Calculated properties

According to r²SCAN, monoclinic holmium pentaphosphide (P21/m, #11) (remark: without LO-TO splitting) has a highest Γ-point phonon frequency of 508 cm⁻¹.
At the PET-OMat-S (machine-learned potential) level, rhombohedral SnGe4 (R3m, #160) (+1.6% strain applied along the [0001] axis) (remark: without LO-TO splitting) shows a highest Γ-point phonon frequency of 258 cm⁻¹.
According to PET-MAD-S 1.6+D3(BJ) (machine-learned potential), triclinic C34H20F4O2 (P-1, #2) (at 6 gigapascals) (remark: without LO-TO splitting) has a highest Γ-point phonon frequency of 3269 cm⁻¹.
At the r²SCAN+U level, triclinic BaCo(SO4)2 (P-1, #2) (remark: without LO-TO splitting) shows a highest Γ-point phonon frequency of 1220 cm⁻¹.
According to r²SCAN, orthorhombic CuMnVS4 (Imma, #74) (remark: without LO-TO splitting) has a highest Γ-point phonon frequency of 390 cm⁻¹.
At the GGA-PBEsol level, trigonal Sc2O2Se (P-3m1, #164) (-1% strain applied along the [0001] axis) (remark: without LO-TO splitting) shows a highest Γ-point phonon frequency of 500 cm⁻¹.
At the r²SCAN level, SrCu2(BO3)2 (I4/mcm) (remark: has imaginary modes; without LO-TO splitting) shows a highest Γ-point phonon frequency of 1388 cm⁻¹.
At the SevenNet-0 (machine-learned potential) level, La5Sb4As (Immm) (remark: without LO-TO splitting) shows a highest Γ-point phonon frequency of 128 cm⁻¹.
According to r²SCAN, cubic Rb2PtH6 (Fm-3m, #225) (remark: without LO-TO splitting) has a highest Γ-point phonon frequency of 2130 cm⁻¹.
At the BEEF-vdW level, LiGaS2 (I-42d) (remark: without LO-TO splitting) shows a highest Γ-point phonon frequency of 404 cm⁻¹.
According to r²SCAN+D3(BJ)-ATM, monoclinic CsRb3AuICl2 (Pm, #6) (remark: without LO-TO splitting) has a highest Γ-point phonon frequency of 132 cm⁻¹.
At the GGA-PBEsol level, orthorhombic Ag3InCu2Sn2 (Amm2, #38) (remark: without LO-TO splitting) shows a highest Γ-point phonon frequency of 170 cm⁻¹.
According to HSE06, VTiCN (R3m) (at 5 GPa) (remark: without LO-TO splitting) has a highest Γ-point phonon frequency of 751 cm⁻¹.
At the r²SCAN level, Y2Ti2SiO9 (C2/m) (remark: has imaginary modes; without LO-TO splitting) shows a highest Γ-point phonon frequency of 1083 cm⁻¹.
According to SevenNet-0 (machine-learned potential), monoclinic Zr2V2CN (P2/m, #10) (remark: without LO-TO splitting) has a highest Γ-point phonon frequency of 553 cm⁻¹.
At the r²SCAN level, tetragonal La3Zn2Ga (P4/mmm, #123) (-1.5% (100) biaxial strain) (remark: without LO-TO splitting) shows a highest Γ-point phonon frequency of 120 cm⁻¹.
At the r²SCAN level, orthorhombic lithium orthoplumbate (Cmcm, #63) (remark: without LO-TO splitting) shows a highest Γ-point phonon frequency of 642 cm⁻¹.
According to r²SCAN, Ti2Ru2C3 (C2/m) (remark: without LO-TO splitting) has a highest Γ-point phonon frequency of 708 cm⁻¹.
According to r²SCAN+U, orthorhombic ScVF7 (Cmcm, #63) (remark: has imaginary modes; without LO-TO splitting) has a highest Γ-point phonon frequency of 743 cm⁻¹.
According to MACE-MPA-0 (machine-learned potential), monoclinic Rh6PtCu (C2/m, #12) (remark: without LO-TO splitting) has a highest Γ-point phonon frequency of 205 cm⁻¹.
According to r²SCAN, trigonal Mg2Cd2SSe3 (P3m1, #156) (+2% (11-20) biaxial strain) (remark: without LO-TO splitting) has a highest Γ-point phonon frequency of 346 cm⁻¹.
According to HSE06, trigonal SrInGeH (P3m1, #156) (remark: without LO-TO splitting) has a highest Γ-point phonon frequency of 1080 cm⁻¹.
At the r²SCAN+rVV10 level, monoclinic C12H8Cl2MnN4 (P21/c, #14) (remark: without LO-TO splitting) shows a highest Γ-point phonon frequency of 3218 cm⁻¹.
At the r²SCAN level, tetragonal Ga2GeTe (I-42d, #122) (remark: without LO-TO splitting) shows a highest Γ-point phonon frequency of 292 cm⁻¹.